r2SCAN run on RbCl2F7 (space group P-1) finished: average electron effective mass = 2.00 mₑ
LDA run on MgCd3STe3 (space group P3m1) finished: average electron effective mass = 0.11 mₑ
r²SCAN+rVV10 run on CuAgLi2Br4 (space group Pmn21) finished: average electron effective mass = 0.33 mₑ
r²SCAN+rVV10 run on ZrN2H4F2 (space group C2/m) finished: average electron effective mass = 1.10 mₑ
r2SCAN run on double perovskite TaScCa2O6 finished: average electron effective mass = 1.00 mₑ
r²SCAN+rVV10 run on HfCu2RbCl8 (space group P-1) finished: average electron effective mass = 15.00 mₑ
r²SCAN+U run on WLaBa2O6 (space group P21/c) finished: average electron effective mass = 0.86 mₑ
HSE06+D3(BJ) run on C13H10N4S5 (space group C2) finished: average electron effective mass = 1.52 mₑ
WC run on Cs3Ga3Sb2AsH3 (space group R3) finished: average electron effective mass = 0.06 mₑ
r²SCAN+rVV10 run on AgRbBrF (space group P-6m2) finished: average electron effective mass = 0.32 mₑ
PBEsol run on Co4Nb3TaGe4 (space group P-43m) finished: average electron effective mass = 0.24 mₑ
r2SCAN run on NH4Li2Be2F7 (space group Pnma) finished: average electron effective mass = 0.65 mₑ